Compound	Space group	System	Functional	Remark	Result
Fm-3m Co(110)/Fm-3m PbSe(110)	-	-	r2SCAN+rVV10	-	shortest distance across the interface 2.42 Å
rutile TiO2	P42/mnm	Pd on Ti's site	DD-RSH-CAM	further charges may be stable	(0/-1) level relative to the valence band maximum 2.03 eV; (0/-1) level's depth below the conduction band minimum 2.04 eV; (-1/-2) level relative to the valence band maximum 2.17 eV; (-1/-2) level's depth below the conduction band minimum 1.90 eV; (-2/-3) level relative to the valence band maximum 3.76 eV; (-2/-3) level's depth below the conduction band minimum 0.31 eV
AlGa3S4I4	Cm	-	HSE06+D3	-	electron band mass 0.39 m₀
PaOI2	R3m	-	r2SCAN+rVV10	-	local magnetic moment on Pa 0.64 μB
NaHgAs	Fddd	-	r2SCAN+rVV10	-	effective mass of holes in the c direction 0.49 m₀; hole effective mass along a 0.84 m₀; mh* (∥ b) 0.92 m₀
Ba4AlSn3	Pmm2	-	r²SCAN	-	total spin magnetic moment with spin-orbit coupling 0.51 μB per formula unit
RbCuSe	P-6m2	-	HSE06	-	theoretical energy band gap 1.3 eV
GdOs2CP	Cmcm	-	r²SCAN	-	electronic DOS at the Fermi energy 0.32 per eV per atom
Na2GaRhO4	P2/m	-	r²SCAN	-	electron band mass 0.82 m₀
Ti2CoCu	P4/mmm	-	r²SCAN	-	Im ε_inter at ħω = 3 eV 18; Im ε_inter at ħω = 5 eV 8.8
MgPt2	Cmcm	-	r²SCAN	-	ΔEf -0.7 eV/atom
Tl2BaCr2O8	R-3m	-	r²SCAN	-	bulk modulus B 43 GPa
Rb2MoOCl5	I4mm	+2% biaxial strain in the (110) plane	OFR2	doubtful	electron band mass 2.04 m₀
Ti3NbCN3	Amm2	-	r²SCAN	-	near-Fermi-level density of states (DOS, window half-width ≈ 0.2 eV) 0.344 states/eV per atom; Voigt–Reuss–Hill shear modulus 194.7 GPa; Young's modulus (Voigt–Reuss–Hill average) 478.1 GPa; polycrystalline Poisson's ratio ν (Hill average) 0.228; longitudinal wave velocity of the polycrystalline aggregate 9.555 km/s; polycrystalline transverse sound velocity 5.672 km/s
ScRh2Ag	P4/mmm	-	PET-OMat-S (machine-learned potential)	-	ΔEf -0.4 eV/atom
Tl3YNp2Te6	C2/m	-	r2SCAN+rVV10	-	magnetisation μ0M 0.22 T
Y8AsP3Te4	R-3m	-	r2SCAN+rVV10	-	number of 4d electrons per yttrium atom in filled states 2.1; number of 4s electrons per arsenic atom in filled states 1.5; arsenic 4s band centre (filled states only, Fermi level at zero) -11.38 eV; number of 4p electrons per arsenic atom in filled states 3.9; arsenic 4p band centre (filled states only, Fermi level at zero) -3.25 eV; number of 3p electrons per phosphorus atom in filled states 4.0
Sr2MgSnO5	Cmc21	-	HSE06	-	theoretical energy band gap 3.8 eV
Sc2NiAg	P4/mmm	-	r²SCAN	-	real part of the dielectric function at 633 nm -1.4; imaginary part of the dielectric function at 633 nm 6.7
VPd3Pt4	C2/m	-	r²SCAN	-	average volume of vanadium atoms by Bader partitioning 9.1 Å³; average volume of palladium atoms by Bader partitioning 14.1 Å³; average volume of platinum atoms by Bader partitioning 16.6 Å³
Cs2Na2PoTe	Imma	-	SCAN+rVV10	-	hole effective mass (harmonic mean over directions) 0.888 m₀
NiCu2Zn9	P-1	-	r²SCAN	-	average volume of nickel atoms by Bader partitioning 13.2 Å³; average volume of copper atoms by Bader partitioning 13.0 Å³; average volume of zinc atoms by Bader partitioning 12.9 Å³
NiPt2Sn8	P-1	-	r²SCAN	-	number of 5p electrons per tin atom in filled states 2.4; tin 5p band centre (filled states only, Fermi level at zero) -3.35 eV
Mg2Pd3O8	C2/m	at 600 K	r²SCAN	-	median mean free path Λ of thermal energy carriers 45 nm; thermal-conductivity-weighted median phonon group velocity 3.6 km/s; median phonon lifetime (heat-carrying modes) 11 ps
interface between Cu3Au(111) and LiF(001)	-	-	r2SCAN+rVV10	-	interfacial separation 2.86 Å
ordered AlAs0.5P0.5	P-4m2	substitutional C on the P site, in the growth that favours it most	r2SCAN with HSE06 band edges	-	defect formation energy at mid-gap 1.33 eV
Mn2GeSe4	Cmmm	-	GGA-PBEsol	not the ground state	ΔEf -0.3 eV/atom
Co4Cu	-	slab model of the (110) surface, about 12 Å thick ({210} on the underlying cubic axes), with Pt for the outermost Co	GGA-PBEsol	-	total magnetic moment per atom 1.2 Bohr magnetons per atom
Ag7Ga3	C2/m	-	r²SCAN	-	elastic stiffness C46 0.1 GPa
VSn2Se6	C2/m	isolated sheet, 2 layers	r2SCAN+D3(BJ)	-	cleavage energy Ecl 0.3 J m⁻²
Eu2Au4AgSn3	P-4m2	-	GGA-PBEsol	-	volume per atom 23 A^3/atom
Sr3CaP3	P213	-	r2SCAN+rVV10	-	bulk modulus B 46 GPa